| Crystal | Symmetry | System | Method | Remark | Result |
|---|---|---|---|---|---|
| TmBr2F | Immm | - | r2SCAN+rVV10 | - | electron effective mass m* 0.68 m₀ |
| ErCu4Au | F-43m | - | r2SCAN meta-GGA | - | mean atoms-in-molecules (AIM) basin volume for Er 14.1 Å³; mean atoms-in-molecules (AIM) basin volume for Cu 12.8 Å³; mean atoms-in-molecules (AIM) basin volume for Au 21.3 Å³ |
| GaAlB2O6 | C2/c | F on O's site | r2SCAN, against HSE06's band edges | - | defect donor level below the conduction band edge 1.89 eV; depth of the deepest fluorine defect level 1.89 eV; defect acceptor level above the valence band edge 4.23 eV |
| Cs2AgHgF6 | I4/mmm | - | r2SCAN meta-GGA | - | energy above the convex hull 4 meV atom⁻¹; cohesive energy (E_coh) 3.14 eV atom⁻¹; mass density 6.04 g/cc; formation energy with SOC -2.137 eV atom⁻¹ |
| La2Cu2O5 | P42/m | - | r2SCAN meta-GGA | without LO-TO splitting | maximum zone-center phonon frequency (no LO-TO splitting) 570 cm-1 |
| Y2AlTeSeBr3Cl2 | C2 | - | r2SCAN meta-GGA | - | mass density 3.50 g/cc; decomposition energy ΔE_d (compound minus competing phases) 26 meV atom⁻¹; cohesive energy (E_coh) 4.22 eV atom⁻¹ |
| KCaBr3 | Cmcm | -0.75% biaxial strain parallel to (001) | HSE06 hybrid DFT | - | calculated smallest valence-to-conduction band gap at the same k-point 5.670 eV; energy difference ΔE with respect to the unstrained lattice 0.406 meV atom⁻¹; mean in-plane stress (negative in compression) -0.267 GPa |
| K4CdNp3O12 | Im-3m | - | r2SCAN+U | - | electric field gradient V_zz at K 0.31 ×10²¹ V/m²; (V_xx − V_yy)/V_zz at the K site 0.00; absolute value of eQV_zz/h at the potassium nucleus 0.448 MHz; highest nuclear quadrupole resonance frequency of potassium 0.224 MHz; electric field gradient V_zz at Cd 0.00 ×10²¹ V/m² |
| Sr2Ag3Al | Cm | - | r2SCAN meta-GGA | metallic, and in good metals electrons carry most of the heat | carrier thermal conductivity LσT at 300 K calculated with PBEsol 21 W m⁻¹ K⁻¹; K/G 2.68; longitudinal acoustic velocity 3.42 km/s; S-wave velocity V_S 1.71 km/s; average sound velocity 1.92 km/s; θ_D 194 K; minimum phonon thermal conductivity 0.44 W m⁻¹ K⁻¹ |
| LaY7O12 | I212121 | calculated at 300 K | r2SCAN meta-GGA | - | median mean free path of heat-carrying phonons 130 nm; κ-weighted median phonon speed 3.2 km/s; median lifetime of heat-carrying phonons 31 ps |
| TlGaSSe | P3m1 | - | rev-vdW-DF2 | - | bulk modulus B_0 27 GPa |
| MnFe3Ni2Ge2 | Fmmm | - | PET-OMat-S (machine-learned potential) | - | lowest zone-centre optic mode frequency (negative when imaginary) 101.9 cm-1 |